Computed values

Calculations on Ca3AgZn8 (R3m) with r2SCAN yield an unscreened plasma energy of the conduction electrons of 4.69 eV, a lowest-energy plasmon of 11.27 eV, a localised surface plasmon Q factor (−ε_1/ε_2) for 633 nm light of 0.85, a solar absorptance of an opaque sample of 26 %, a daylight transmission at 10 nm thickness of 24 % and a bandwidth of hyperbolic dispersion of 0.00 eV.
With r2SCAN, we obtain for CaPd₃Al (Cm, no. 8) an unscreened plasma energy of the conduction electrons of 3.93 eV, a minimum Drude plasma frequency over polarization directions of 3.33 eV, a lowest-energy plasmon of 9.92 eV, a localised surface plasmon Q factor (−ε_1/ε_2) for 633 nm light of 0.32, a solar absorptance of an opaque sample of 41 % and a daylight transmission at 10 nm thickness of 32 %.
Calculations on Ag₂Au₄Ga (C2/m, no. 12) with r2SCAN yield an unscreened plasma energy of the conduction electrons of 6.52 eV, a minimum Drude plasma frequency over polarization directions of 5.56 eV, a localised surface plasmon Q factor (−ε_1/ε_2) for 633 nm light of 1.4, a solar absorptance of an opaque sample of 24 %, a daylight transmission at 10 nm thickness of 32 % and a bandwidth of hyperbolic dispersion of 0.00 eV.
With r2SCAN, we obtain for Mg₂Pt₃Zn₄ (C2/m, no. 12) an unscreened plasma energy of the conduction electrons of 6.25 eV, a minimum Drude plasma frequency over polarization directions of 5.94 eV, a lowest-energy plasmon of 15.26 eV, a localised surface plasmon Q factor (−ε_1/ε_2) for 633 nm light of 0.45, a solar absorptance of an opaque sample of 33 % and a daylight transmission at 10 nm thickness of 30 %.
Calculations on LaAg₃ (Cmcm, no. 63) with r2SCAN yield an unscreened plasma energy of the conduction electrons of 4.05 eV, a minimum Drude plasma frequency over polarization directions of 2.76 eV, a lowest-energy plasmon of 9.34 eV, a localised surface plasmon Q factor (−ε_1/ε_2) for 633 nm light of 0.65, a solar absorptance of an opaque sample of 37 % and a daylight transmission at 10 nm thickness of 36 %.
With r2SCAN, we obtain for Pd₂AuGa (P4/mmm, no. 123) an unscreened plasma energy of the conduction electrons of 2.83 eV, a minimum Drude plasma frequency over polarization directions of 2.55 eV, a localised surface plasmon Q factor (−ε_1/ε_2) for 633 nm light of 0.35, a solar absorptance of an opaque sample of 37 %, a daylight transmission at 10 nm thickness of 18 % and a bandwidth of hyperbolic dispersion of 0.00 eV.
With r2SCAN, we obtain for Ti2Co3 (I4/mmm) an unscreened plasma energy of the conduction electrons of 4.06 eV, a minimum Drude plasma frequency over polarization directions of 3.46 eV, a lowest-energy plasmon of 15.45 eV, a solar absorptance of an opaque sample of 47 %, a daylight transmission at 10 nm thickness of 19 % and a bandwidth of hyperbolic dispersion of 0.00 eV.
Calculations on Sr₂AgGaN (P2₁/m, no. 11) with r2SCAN yield an unscreened plasma energy of the conduction electrons of 3.10 eV, a minimum Drude plasma frequency over polarization directions of 1.71 eV, a lowest-energy plasmon of 10.78 eV, a solar absorptance of an opaque sample of 53 %, a daylight transmission at 10 nm thickness of 57 % and a bandwidth of hyperbolic dispersion of 0.60 eV.
Calculations on Sc₂NiAu (P4/mmm, no. 123) with r2SCAN yield an unscreened plasma energy of the conduction electrons of 6.36 eV, a lowest-energy plasmon of 12.48 eV, a localised surface plasmon Q factor (−ε_1/ε_2) for 633 nm light of 0.10, a solar absorptance of an opaque sample of 40 %, a daylight transmission at 10 nm thickness of 50 % and a bandwidth of hyperbolic dispersion of 0.00 eV.
With r2SCAN, we obtain for La₂Ni₃As₄ (P4̄m2, no. 115) an unscreened plasma energy of the conduction electrons of 3.52 eV, a minimum Drude plasma frequency over polarization directions of 3.12 eV, a lowest-energy plasmon of 15.85 eV, a solar absorptance of an opaque sample of 50 %, a daylight transmission at 10 nm thickness of 36 % and a bandwidth of hyperbolic dispersion of 0.00 eV.
With r2SCAN, we obtain for NbMoIr₂ (P4/mmm, no. 123) an unscreened plasma energy of the conduction electrons of 7.70 eV, a minimum Drude plasma frequency over polarization directions of 7.57 eV, a lowest-energy plasmon of 13.35 eV, a solar absorptance of an opaque sample of 35 %, a daylight transmission at 10 nm thickness of 14 % and a bandwidth of hyperbolic dispersion of 0.00 eV.
Calculations on Y₂PdSn₃ (Cm, no. 8) with r2SCAN yield an unscreened plasma energy of the conduction electrons of 3.05 eV, a minimum Drude plasma frequency over polarization directions of 2.77 eV, a lowest-energy plasmon of 13.68 eV, a solar absorptance of an opaque sample of 42 %, a daylight transmission at 10 nm thickness of 21 % and a bandwidth of hyperbolic dispersion of 0.00 eV.